DFT results

r2SCAN meta-GGA run on Cs2LiRh3F12 (cesium lithium rhodium fluoride) in R-3m finished: electron band mass = 6.70 mₑ
r2SCAN with spin–orbit coupling run on SrAt2·2H2O in C2/c finished: energy separation of the spin-split valence bands = 0.00 meV, VB spin-splitting coefficient α = 0.00 eV Å, magnitude of the conduction-band spin splitting = 0.00 meV, linear spin-splitting coefficient of the conduction band = 0.00 eV Å